Computed values

Crystal, Space group, Theory, Result
ordered Mg₀.₇₅Cd₀.₂₅O, P4̄3m, vdW-DF3-opt1, lowest optical phonon at the zone centre (negative if imaginary) 135.9 cm⁻¹
Mg2Cd2HgTe5, R3m, PET-OMAD-S (machine-learned potential), lowest optical phonon at the zone centre (negative if imaginary) 13.91 cm⁻¹; mean lattice thermal conductivity at 300 K 1.710 W/(m K); lattice thermal conductivity across the c axis at 300 K 1.987 W/(m K); lattice thermal conductivity along the c axis at 300 K 1.155 W/(m K); mean lattice thermal conductivity at 300 K with a single isotope of each element 1.728 W/(m K)